NaCl-type barium sulphide (start: HSE06) was studied in G0W0 from HSE06, where its minimum direct energy gap Eg from HSE06-based G₀W₀ equals 4.23 eV and its G0W0 offset of the lowest direct gap above the band gap (HSE06 starting point) equals 0.14 eV. Measurements on BaS (Fm-3m) find a smallest direct gap of 3.94 eV (NaCl structure, 2 K, at X).